Computed values

LaOsSi3 (space group I4mm) (-1% biaxial strain in the (001) plane) was studied in DFT-HSE06 (remark: without LO-TO splitting), where its highest phonon wavenumber at q = 0 (without LO–TO splitting) equals 414 cm-1.
Within DFT-r2SCAN, MgCdGe$_{2}$P$_{4}$ (space group I$\bar{4}$) is found to have an energy separation between the two highest valence bands of 0.11 eV.
The S 2p core level of FeTi4S8 (space group C2/m) (reference: 2H-TaS2, in space group 194) was studied in DFT-r2SCAN, where its core-level binding energy referenced to the Fermi level equals 161.30 eV, its core-level shift equals 0.49 eV, its initial-state component of the XPS chemical shift equals 0.55 eV and its screening correction to the initial-state core-level shift equals -0.06 eV.
Within DFT-HSE06, MgCdSnS$_{3}$ (space group P3m1) (+0.5% isotropic strain within the (11$\bar{2}$0) plane) is found to have a lowest Γ-point phonon frequency excluding acoustic modes (imaginary reported as negative) of 52.39 cm-1.